Q: What does HSE06 with r2SCAN's spin-orbit shift give for the 2D heterostructure GaTe/MoxW1−xS2 (x = 0.75)?
A: The calculated bandgap of Mo0.75W0.25S2 is 2.064 eV and the calculated bandgap of GaTe is 2.105 eV.

Task: estimate the HSE06 with r2SCAN's spin-orbit shift result for the 2D heterostructure BiTeBr/In2Se3-tet.
Answer: calculated bandgap of In2Se3-tet 1.50 eV